First-principles data

compound, symmetry, system, functional, remark, result
CEr2I2, P-3m1, -, r²SCAN+rVV10, 4f levels left out, ΔE_hull 0.0 meV per atom; crystal density 7.65 g/cm3; formation energy with SOC -1.207 eV atom⁻¹
ZnInGaO4, R3m, -, DFT-r2SCAN, -, lowest r2SCAN phonon frequency among zone-center optical and cell-doubling modes 48 cm⁻¹
MnSn2, I4/mcm, -, mBEEF, -, computed E_g 0.00 eV
marcasite-type RuTe2, Pnnm, -, DFT-r2SCAN, -, Ru RMS displacement per axis at 298 K 0.058 Å; Te RMS displacement per axis at 298 K 0.062 Å
MgSiAsP, Cc, "neutral Si vacancy, Si-rich", DFT-r2SCAN, ends as As on Si's site beside a vacancy of As, ΔM_net 0.0 μ_B
Br8Ga2NpPb, P2/m, -, r²SCAN+rVV10, -, ΔE_hull 154 meV per atom; cohesive energy (E_coh) 3.24 eV atom⁻¹; crystal density 4.87 g/cm3; formation energy with SOC -1.048 eV atom⁻¹
ordered SrAuIn0.5Ga2.5, C2, with the lattice vectors of Sr2Zn2InGa5, BLYP, -, density of electronic states g(E) within roughly 0.2 eV on either side of the Fermi level 0.405 states/eV per atom
GaHfMg, P6_3/mmc, -, DFT-r2SCAN, -, magnitude of e²qQ/h at the Hf site 2638 MHz; position of the highest-frequency peak in the hafnium NQR spectrum 565 MHz; EFG tensor eigenvalue V_zz for Ga 1.87 ×10²¹ V/m²; EFG asymmetry parameter η at the Ga site 0.00; magnitude of e²qQ/h at the Ga site 7.75 MHz; position of the highest-frequency peak in the gallium NQR spectrum 3.88 MHz
LaHfNbIr2, I-4m2, -, DFT-r2SCAN, -, ratio of absorption cross-section to particle volume for a small sphere suspended in water at wavelengths of 400 to 700 nm 14 μm²/μm³; ratio of absorption cross-section to particle volume for a small sphere suspended in water at wavelengths of 700 to 1350 nm 5.8 μm²/μm³
Ba3Er2O5Cl2, I4/mmm, -, DFT-HSE06, 4f levels left out, computed E_g (direct) 5.22 eV
Ba2CoN2, C2/m, -, DFT-r2SCAN, -, critical temperature for antiferromagnetic order 51 K; magnetic transition temperature (MFA) 730 K; paramagnetic Curie–Weiss temperature -692 K
NbWCo3, Cc, -, DFT-PBEsol, -, crystal density 11.95 g/cm3; average nearest-neighbour interatomic distance 2.371 Å; length of lattice vector a 5.240 Å; unit-cell parameter b 8.200 Å; unit-cell parameter c 6.419 Å; angle β between the conventional lattice vectors a and c 113.9 °